## YPtGa5 in P4/mmm
DFT-r2SCAN results
volume-specific absorption cross-section σ_abs/V of a small sphere in H₂O (400–700 nm): 13 μm²/μm³
volume-specific absorption cross-section σ_abs/V of a small sphere in H₂O (700–1350 nm): 5.3 μm²/μm³